Calculated properties

We ran an independent-particle absorption spectrum (r²SCAN, shifted to HSE06's gap) on rutile (TiO<sub>2</sub>) and found that its theoretical optical absorption edge minus bandgap is 0.51 eV, its birefringence (λ = 589 nm) is 0.201 and its RI at 589 nm is 2.57. In experiments on it, the size of the birefringence is 0.287 (rutile, at 589 nm) and the refractive index is 2.76 (rutile, average).

When trigonal Ge1 O6 Si1 Sn1 [P312, #149] is calculated with r²SCAN, the lowest optical-branch frequency at the BZ center (negative for an imaginary mode) is 217.2 1/cm.